compound, space group, method, remark, result
indium aluminum antimonide InAlSb₂, "P-4m2, tetragonal", r²SCANh, -, unit cell volume 127.4 Å³; number of atoms in the cell 4
intermetallic AgAu₅Sn₂, "I4/mmm, tetragonal", r²SCAN+SOC, -, cell volume (16 atoms) 301.4 Å³
barium aluminum telluride BaAl₂Te₄, "P4/nbm, tetragonal", DFT (r2SCAN), -, unit-cell volume 504.6 Å³; number of atoms in the cell 14
Cu₃GeO₅, "P6₃/mmc, hexagonal", DFT (r2SCAN), -, volume of the unit cell 210.4 Å³; number of formula units Z 2
potassium silver sulfide KAgS₂, "C2/c, monoclinic", r²SCAN+rVV10, -, unit cell volume (16 atoms) 414.2 Å³
Ti3W, P21/m, DFT (r2SCAN), -, volume of the unit cell (Z = 2) 134.5 Å³; volume per atom 16.81 Å³
intermetallic CuCo₃Al₂, "P4/mmm, tetragonal", DFT (r2SCAN), doubtful, conventional cell volume 67.88 Å³; number of atoms in the cell 6
LuAg2, I4/mmm, "PET-MAD (a learned potential that was trained on r²SCAN), at its own relaxed structure and not DFT's", -, cell volume (6 atoms) 120.1 Å³
TlInZnSiTe₄, "I222, orthorhombic", vdW-DF-cx, -, unit cell volume 466.3 Å³; number of formula units Z 2
strontium ruthenium rhodium arsenide SrRuRhAs₂, "I-4m2, tetragonal", hybrid DFT (HSE06), -, volume of the unit cell 197.7 Å³; number of formula units Z 2
4Ha-NbSe₂, -, PBE+D3(BJ), -, volume of the conventional unit cell (Z = 4) 248.7 Å³
NaScTiSnO₆, "R3, rhombohedral", DFT (r2SCAN), -, "unit cell volume (hexagonal axes, 30 atoms) 344.7 Å³"
VCdI4, C2/m, optB88-vdW, -, cell volume (Z = 2) 413.5 Å³; volume per atom 34.46 Å³
cesium palladium iodide Cs₂PdI₆, "Fm-3m, cubic", DFT (r2SCAN), -, unit-cell volume (36 atoms) 1529 Å³
Ba3Sr, P-6m2, DFT (r2SCAN), -, unit cell volume (4 atoms) 257.6 Å³
scheelite-type DyNbO₄, -, DFT (r2SCAN), -, unit cell volume (Z = 4) 295.9 Å³
zinc indium phosphide ZnInP, "R-3m, rhombohedral", DFT (r2SCAN), -, "unit-cell volume (hexagonal axes, Z = 6) 376.9 Å³"
Sr3DyMn2O8, Amm2, PBE+U, -, conventional cell volume (28 atoms) 371.3 Å³
cesium thorium rhenium nitride CsThReN₄, "P2₁/m, monoclinic", DFT (r2SCAN), -, unit cell volume (14 atoms) 301.3 Å³
intermetallic AgIn, "P-3m1, trigonal", DFT (LDA), -, cell volume V (4 atoms) 78.27 Å³
lanthanum niobium germanide La₃Nb₂Ge₂, "Cmcm, orthorhombic", DFT (r2SCAN), -, volume of the conventional unit cell 742.6 Å³; number of formula units Z 4
CuGa₂AsSeS, "C222₁, orthorhombic", r²SCAN+D3(BJ), -, volume of the conventional unit cell 496.6 Å³; number of formula units Z 4
indium chromium oxide In₃CrO₆, "P2₁/c, monoclinic", r²SCAN+U, -, cell volume V (Z = 2) 229.0 Å³
Zr3Mo2AlN6, P3m1, SevenNet-l3i5 (machine-learned potential), -, volume of the conventional unit cell (12 atoms) 133.9 Å³